Computed values

Calculations on Cr10SrO15 (Cmce) with r2SCAN yield a unit cell volume (Z = 4) of 1077 Å³ and a volume per atom of 10.36 Å³.
With SevenNet-l3i5 (machine-learned potential), we obtain for In3AuPAs3 (Amm2) a unit cell volume (16 atoms) of 442.1 Å³.
Calculations on C54 TiSi2 with LAK yield a unit cell volume (Z = 8) of 337.9 Å³.
With PBE+D3(BJ), we obtain for TiS2 (P-3m1) a unit cell volume (Z = 1) of 53.77 Å³.
With PBEsol, we obtain for body-centered cubic Ta a unit cell volume of 35.36 Å³ and a number of atoms in the cell of 2.
With r2SCAN+U, we obtain for TiMnLaSrO6 (Pc) a unit cell volume (20 atoms) of 241.0 Å³.
Calculations on Cu2In3Ge (P-4m2) with r2SCAN yield a unit cell volume of 118.5 Å³ and a number of formula units Z of 1.
With r2SCAN, we obtain for CuNiSc (Pnma) a unit cell volume of 174.8 Å³ and a number of formula units Z of 4.
Calculations on Ti2ZrN3 (P-3m1) with PBEsol yield a unit cell volume of 60.86 Å³ and a number of atoms in the cell of 6.
Calculations on W3Ru3Cd (Cm) with r2SCAN yield a unit cell volume of 2416 Å³ and a number of atoms in the cell of 154.
Calculations on BaSrTi2O6 (Fm-3m) with PET-OMat-S (machine-learned potential) yield a unit cell volume (40 atoms) of 508.1 Å³ and a volume per atom of 12.70 Å³.
Calculations on GaInS3 (C2/m) with r2SCAN+rVV10 yield a unit cell volume (20 atoms) of 462.8 Å³.
With PBEsol, we obtain for Sn2Ni2Sr (I4/mmm) a unit cell volume (Z = 2) of 209.6 Å³.
Calculations on Al2YLaO6 (R32) with LDA yield a unit cell volume (hexagonal axes) of 306.3 Å³ and a number of formula units Z of 3.
Calculations on Co5Ru4 (I4/mmm) with r2SCAN yield a unit cell volume of 222.5 Å³ and a number of formula units Z of 2.
With PBE, we obtain for Fe16Y4B3C (P-6m2) a unit cell volume (24 atoms) of 309.1 Å³.
With PBEsol, we obtain for Pb2SnSSe2 (Fmm2) a unit cell volume of 642.4 Å³ and a number of atoms in the cell of 24.
Calculations on BaP3 (C2/m) with r2SCAN yield a unit cell volume of 394.6 Å³ and a number of atoms in the cell of 16.
Calculations on AlF3 (Cmcm) with r2SCAN yield a unit cell volume (Z = 12) of 585.6 Å³ and a volume per atom of 12.20 Å³.
Calculations on BeO (P42/mnm) with mBEEF yield a unit cell volume (8 atoms) of 56.99 Å³.
Calculations on V2Ta2Si4AsP3 (I4mm) with r2SCAN yield a unit cell volume of 346.3 Å³ and a number of formula units Z of 2.
Calculations on Li2SrBaSb2 (P-3m1) with PET-MAD-S 1.6 (machine-learned potential) yield a unit cell volume (6 atoms) of 179.5 Å³.
With PBE+D3, we obtain for GaAlSb2 (P-4m2) a unit cell volume of 117.8 Å³ and a number of formula units Z of 1.
Calculations on K3CsBr4 (Cmmm) with r2SCAN+rVV10 yield a unit cell volume of 609.3 Å³, a number of atoms in the cell of 16 and a volume per atom of 38.08 Å³.